Calculated properties

1. monoclinic Ag₃Mn₂Cl₈ in C2/m: r²SCAN+U+rVV10 nearest neighbours (Mn–Cl) 2.44 Å, nearest neighbours (Ag–Cl) 2.56 Å
2. trigonal NaTmMgCl₆ in P-31c: r²SCAN+rVV10 nearest neighbours (Mg–Cl) 2.50 Å, nearest neighbours (Tm–Cl) 2.59 Å, nearest neighbours (Na–Cl) 2.80 Å
3. BiSbO4 in P21/c: r²SCAN nearest neighbours (Sb–O) 1.93 Å, nearest neighbours (Bi–O) 2.28 Å
4. monoclinic CuV₅O₁₂ in C2: r²SCAN+U nearest neighbours (V–O) 1.64 Å, nearest neighbours (Cu–O) 1.99 Å
5. orthorhombic Sr₂Ru₅B₄ in Fmmm: r²SCAN nearest neighbours (Ru–B) 2.11 Å, nearest neighbours (Sr–B) 3.04 Å
6. orthorhombic K₄O(NO₂)₂ in Ccce: r²SCAN nearest neighbours (N–O) 1.26 Å, nearest neighbours (K–O) 2.56 Å
7. tetragonal Ru₃Al₂Sn in P4/mmm: r²SCAN nearest neighbours (Ru–Al) 2.60 Å, nearest neighbours (Ru–Sn) 2.71 Å
8. orthorhombic GaSiP₃ in Pnma: r²SCAN nearest neighbours (P–P) 2.17 Å, nearest neighbours (Si–P) 2.23 Å, nearest neighbours (Ga–P) 2.44 Å
9. tetragonal YScSn in P4/nmm: r²SCAN nearest neighbours (Sc–Sn) 3.07 Å, nearest neighbours (Y–Sn) 3.20 Å
10. Sr2AuAl4Si3 in P-4m2: r²SCAN nearest neighbours (Al–Si) 2.57 Å, nearest neighbours (Au–Al) 2.58 Å, nearest neighbours (Sr–Au) 3.35 Å
11. tetragonal BiZrSi₂O₈ in I-4m2: r²SCAN nearest neighbours (Si–O) 1.63 Å, nearest neighbours (Zr–O) 2.17 Å, nearest neighbours (Bi–O) 2.24 Å
12. Ti4C3As in P63/mmc: r²SCAN nearest neighbours (Ti–C) 2.10 Å, nearest neighbours (Ti–As) 2.62 Å
13. Sr6Au2P in Pnnm: r²SCAN nearest neighbours (Sr–P) 3.01 Å, nearest neighbours (Sr–Au) 3.13 Å
14. hexagonal YAl₂ in P6₃/mmc: r²SCAN nearest neighbours (Al–Al) 2.70 Å, nearest neighbours (Y–Al) 3.23 Å
15. tetragonal Mg₂Pd₄Pt₂B in I4/mmm: r²SCAN nearest neighbours (Pt–B) 2.05 Å, nearest neighbours (Pd–B) 2.08 Å, nearest neighbours (Mg–Pd) 2.84 Å
16. monoclinic Ag₃OsI₂Br₆ in C2/m: r²SCAN+rVV10 nearest neighbours (Os–Br) 2.48 Å, nearest neighbours (Ag–I) 2.80 Å
17. monoclinic K₂Y(CO₃)(PO₄) in P2₁/m: r²SCAN nearest neighbours (C–O) 1.25 Å, nearest neighbours (P–O) 1.54 Å, nearest neighbours (Y–O) 2.25 Å, nearest neighbours (K–O) 2.59 Å
18. tetragonal Cs₃RuF₇ in P4/mbm: r²SCAN nearest neighbours (Ru–F) 1.92 Å, nearest neighbours (Cs–F) 2.96 Å
19. monoclinic Sr₃PdCu₃ in C2/m: r²SCAN nearest neighbours (Cu–Cu) 2.39 Å, nearest neighbours (Pd–Cu) 2.55 Å, nearest neighbours (Sr–Cu) 3.08 Å
20. Sc2ZnSi2 in P4/mbm: r²SCAN nearest neighbours (Si–Si) 2.32 Å, nearest neighbours (Zn–Si) 2.58 Å, nearest neighbours (Sc–Si) 2.73 Å
21. orthorhombic Rb₂NiFeSe₄ in Fddd: r²SCAN+rVV10 nearest neighbours (Ni–Se) 2.32 Å, nearest neighbours (Fe–Se) 2.34 Å, nearest neighbours (Rb–Se) 3.52 Å
22. orthorhombic Rb₃TlAs₂ in Ibam: r²SCAN+rVV10 nearest neighbours (Tl–As) 2.81 Å, nearest neighbours (Rb–As) 3.43 Å
23. orthorhombic RbSrGe₂ in Cmcm: r²SCAN nearest neighbours (Ge–Ge) 2.54 Å, nearest neighbours (Sr–Ge) 3.30 Å, nearest neighbours (Rb–Ge) 3.61 Å
24. C5H3Br2HgI2N in C2/c: r²SCAN+rVV10 nearest neighbours (C–H) 1.08 Å, nearest neighbours (C–N) 1.33 Å, nearest neighbours (C–C) 1.39 Å, nearest neighbours (C–Br) 1.89 Å, nearest neighbours (Hg–N) 2.52 Å, nearest neighbours (Hg–I) 2.65 Å